Simulation summary

compound, method, work per unit area to separate the interface into two free surfaces [J/m2], shortest nearest-neighbor distance across the interface [Å], contact potential difference Φ(Al) − Φ(MoGe2) [eV]
Al(100) on MoGe2(100), r2SCAN+rVV10, 2.30, 2.40, -0.574